Calculated properties

barium chromate(V) (R-3m) by PBE => theoretical electronic band gap 0.00 eV
Zn$_2$Rh$_3$Ti$_2$ (C2/m) by r²SCAN => size of the Zn NMR quadrupolar coupling C$_Q$ 11.8 MHz, position of the highest-frequency peak in the zinc NQR spectrum 3.20 MHz
zinc sulfide (P6$_3$mc), +2.4% strain along [11-20], no Poisson relaxation by PBEsol => E(ε) − E(0) 3.934 meV per atom, uniaxial stress (tension positive) 2.995 GPa
TaAlCaO$_5$ (C2/c), Ta$_{\mathrm{Al}}$, at the chemical potential limit most favorable to the defect by r2SCAN with HSE06 band edges (remark: further charges may be stable) => defect formation energy at the valence band maximum (q = +2) -7.04 eV
B$_3$N$_2$P (I-4m2), at a pressure of 6 GPa by GFN1-xTB (tight binding) => theoretical lowest direct bandgap 4.042 eV
Pm-3m BaSnO$_3$(100) covered by P6/mmm MgB$_2$(10-11) by r2SCAN+rVV10 (remark: this method failed a lab check: work of separation) => work of separation 3.25 J/m2
Sr3Al3Ge2SbO14 (P321), Sb vacancy, in the growth that favours it most by r2SCAN with HSE06 band edges (remark: further charges may be stable) => defect formation energy at the valence band maximum (q = +3) 4.64 eV, defect formation energy at the valence band maximum (q = +2) 4.86 eV, defect formation energy at the valence band maximum (q = +1) 6.08 eV, defect formation energy at the valence band maximum (q = 0) 7.70 eV, defect formation energy at the valence band maximum (q = -1) 9.60 eV, defect formation energy at the valence band maximum (q = -2) 12.45 eV
Sc$_4$CCl$_5$ (C2/m) by r²SCAN => volume 19.8 A^3/atom
YbRb$_5$O$_4$ (Pmmn) by HSE06 => theoretical electronic band gap 3.02 eV
P3$_1$21 GaPO$_4$(10-12) covered by Fm-3m Al(111), fit 2 by r2SCAN+rVV10 => minimum atom–atom distance between film and substrate 1.81 Å, dipole-induced potential shift at the interface -2.63 eV
Ga$_5$Zn$_3$Ca$_2$ (Ibam) by r2SCAN+rVV10 => formation enthalpy -0.42 eV/atom
Al$_2$InScN$_4$ (P-4m2), +1.6% (001) biaxial strain by HSEsol => theoretical lowest direct bandgap 3.159 eV
a-Cu$_{0.53}$Ni$_{0.33}$Si$_{0.14}$ by r²SCAN (remark: a learned potential made the glass) => ρ 8.299 g/cm³, average coordination number 12.127, mean bond length ⟨d⟩ 2.514 Å, ΔE$_f$ -0.076 eV/atom
1L-InSe/CoSi$_2$(111) by r2SCAN+rVV10 with HSE06 band edges (remark: this method failed a lab check: a barrier's change between two contacts, against spectra) => n-type SBH 0.656 eV, p-type SBH 1.756 eV
Mg$_2$Ca$_2$GeSi (P4mm) by r2SCAN with spin–orbit coupling (remark: The undoped crystal's own electrons and holes change the coefficient by 10 μV/K or more up to 10¹⁸ per cm³ at 300 K, up to 10¹⁹ at 600 K and up to 10²⁰ at 900 K, and the second set's often at heavier doping and lower temperature too. Those values hang on the gap, and on giving electrons and holes the same relaxation time. r2SCAN usually makes a gap too narrow. HSE06 gives these bands a gap of 0.45 eV) => electrical conductivity per relaxation time σ/τ of the undoped material at room temperature 0.021 ×10¹⁸ per Ω m s, electrical conductivity per relaxation time σ/τ of the undoped material at 600 K 0.89 ×10¹⁸ per Ω m s, electrical conductivity per relaxation time σ/τ of the undoped material at 900 K 3.9 ×10¹⁸ per Ω m s
Bi$_2$Co$_2$TiHf (Pm) by r²SCAN => electron effective mass perpendicular to the ab plane 1.6 m0, electron m* (∥ b) 1.7 m0, electron effective mass along the a axis 1.7 m0
As2Te2Se (R-3m), holes by r2SCAN with spin–orbit coupling (remark: The undoped crystal's own electrons and holes change the coefficient by 10 μV/K or more up to 10¹⁸ per cm³ at 600 K and up to 10¹⁹ at 900 K, and the second set's often at heavier doping and lower temperature too. Those values, of which some even have their sign reversed, hang on the gap, and on giving electrons and holes the same relaxation time. r2SCAN usually makes a gap too narrow. HSE06 gives these bands a gap of 0.61 eV) => S at carrier concentration 1e+19 cm⁻³ and T = 900 K 240 uV/K, S at carrier concentration 1e+20 cm⁻³ and T = 900 K 309 uV/K, S at carrier concentration 1e+21 cm⁻³ and T = 900 K 143 uV/K
Al$_3$Co$_2$Mn (P4/mmm) by r²SCAN => single-axis rms displacement u$_{rms}$ (Mn, 0 K) 0.040 Å, single-axis rms displacement u$_{rms}$ (Co, 0 K) 0.038 Å, single-axis rms displacement u$_{rms}$ (Al, 0 K) 0.046 Å
Al$_4$GaAu$_3$Ba$_2$ (P-4m2) by r²SCAN => volume 22.7 A^3/atom
Cu2ZnO4 (I41/a) by r2SCAN with spin–orbit coupling => spin-orbit-induced spin splitting in the valence band 0.00 meV, linear spin-splitting coefficient for holes 0.00 eV Å, conduction-electron spin splitting 0.00 meV, spin-splitting parameter α of the conduction band 0.00 eV Å
inverse Heusler CoFe$_2$Ge by r²SCAN => single-axis rms displacement u$_{rms}$ (Fe, 0 K) 0.039 Å, single-axis rms displacement u$_{rms}$ (Co, 0 K) 0.040 Å, single-axis rms displacement u$_{rms}$ (Ge, 0 K) 0.038 Å
PdMnO$_4$ (C2/m) by r2SCAN+U+rVV10 => root-mean-square displacement of oxygen atoms along a at 298 K 0.092 Å, root-mean-square displacement of oxygen atoms along b at 298 K 0.070 Å, u$_{rms}$,∥c(O, 298 K) 0.070 Å
PtBa (P6$_3$/mmc) by r²SCAN => max. phonon frequency 145 cm^-1, mean vibrational frequency 78 cm^-1, equivalent Debye temperature for the first phonon frequency moment 150 K, widest phononic band gap 0 cm^-1, zero-point vibrational energy (ZPVE) 14.6 meV per atom, specific heat c$_v$ at 298 K 0.148 J/g·K
GaBiO$_3$ (Cm) by r²SCAN => Fröhlich coupling constant α for electrons 1.68, polaron binding energy for electrons 93 meV, electron polaron mass 0.53 m0, hole polaron coupling constant (Froehlich alpha) 2.89, polaron binding energy E$_p$ (holes) 162 meV, h⁺ polaron eff. mass 2.2 m0